We ran r2SCAN on Ge2N in P-1 and found that its unit-cell volume (Z = 24) is 1241 Å³.

When NaO2Cl in Cmcm is calculated with PBEsol, the unit-cell volume is 241.4 Å³, the number of atoms in the cell is 16 and the volume per atom is 15.09 Å³.

When NbSiC2 in P63mc is calculated with PBEsol, the unit-cell volume (Z = 2) is 97.18 Å³.

When double perovskite Cs2NaScF6 is calculated with LDA, the unit-cell volume is 635.2 Å³, the number of atoms in the cell is 40 and the volume per atom is 15.88 Å³.

When MnNi5Zn6 in Immm is calculated with PET-OMat-S (machine-learned potential), the unit-cell volume is 295.7 Å³ and the number of atoms in the cell is 24.

When ZrReB3 in Cmcm is calculated with r2SCAN, the unit-cell volume (20 atoms) is 202.8 Å³.

When LaTiClF6 in P63/mmc is calculated with r2SCAN, the unit-cell volume is 295.7 Å³ and the number of atoms in the cell is 18.

When Ba3Ag2 in R-3 is calculated with PBEsol, the unit-cell volume (hexagonal axes, Z = 9) is 1751 Å³.